TiVMoAl (space group F-43m) / r2SCAN / cell volume: 241.9 Å³ / number of formula units Z: 4
DyNiPtO4 (space group C2) / r2SCAN+U / cell volume: 630.0 Å³ / number of formula units Z: 8
MgHg2ZnS4 (space group P3m1) / PBEsol / cell volume (8 atoms): 184.9 Å³
Hg3ZnSe4 (space group I-42m) / Stillinger-Weber (force field) / cell volume: 427.5 Å³ / number of formula units Z: 2
Ca3Co16GaO32 (space group P1) / r2SCAN+U / cell volume: 580.3 Å³ / number of formula units Z: 1
SrZnO2 (space group Cmcm) / SevenNet-l3i5+D3(BJ) (machine-learned potential) / cell volume: 223.4 Å³ / number of atoms in the cell: 16 / volume per atom: 13.96 Å³
Li2Pt7Pd7 (space group C2) / PBEsol / cell volume (32 atoms): 458.9 Å³
Fe4Co5 (space group I4/mmm) / PBEsol / cell volume: 194.2 Å³ / number of formula units Z: 2
Al2PAs (space group R3m) / SevenNet-0 (machine-learned potential) / cell volume (hexagonal axes): 265.3 Å³ / number of formula units Z: 3
RaUAs2 (space group R-3m) / r2SCAN+rVV10 / cell volume (hexagonal axes, 12 atoms): 378.0 Å³
ScIn4N5 (space group I-4m2) / TM / cell volume: 308.6 Å³ / number of atoms in the cell: 20 / volume per atom: 15.43 Å³
ScIr6Ga5 (space group Cmmm) / r2SCAN / cell volume: 341.0 Å³ / number of formula units Z: 2
GaP2 (space group Pa-3) / HSE12s / cell volume: 212.7 Å³ / number of atoms in the cell: 12 / volume per atom: 17.73 Å³
GaAl2PAs2 (space group Cm) / PBE / cell volume (12 atoms): 271.8 Å³
LiAlSi2O6 (space group P1) / PBE / cell volume (20 atoms): 309.8 Å³
In3AlSb4 (space group Cm) / PBEsol / cell volume: 1062 Å³ / number of atoms in the cell: 32
Mg3Pd7Si4 (space group C2/m) / r2SCAN / cell volume: 438.8 Å³ / number of atoms in the cell: 28 / volume per atom: 15.67 Å³
D8m Mo5Si3 / PET-OMat-S (machine-learned potential) / cell volume: 466.1 Å³ / number of formula units Z: 4
Hg4SrAs2 (space group R-3m) / PET-MAD-S 1.6 (machine-learned potential) / cell volume (hexagonal axes): 531.2 Å³ / number of atoms in the cell: 21 / volume per atom: 25.30 Å³
VIrGe (space group F-43m) / r2SCAN / cell volume (Z = 4): 194.8 Å³ / volume per atom: 16.23 Å³
Sc2YN3 (space group I4/mmm) / PBEsol / cell volume (Z = 2): 147.8 Å³
Ba3HfTa2S9 (space group P6_3/mmc) / r2SCAN / cell volume: 722.1 Å³ / number of atoms in the cell: 30
Ba2SrSO6 (space group Fm-3m) / r2SCAN / cell volume (40 atoms): 548.9 Å³
LiPtGa2 (space group Fm-3m) / PBE / cell volume: 237.6 Å³ / number of atoms in the cell: 16